V3IrPt2 in C2/m / PET-OMat-S (machine-learned potential) / cell volume V (12 atoms): 169.6 Å³
rock-salt PbTe in Fm-3m / r2SCAN / cell volume V (8 atoms): 277.5 Å³ / volume per atom: 34.68 Å³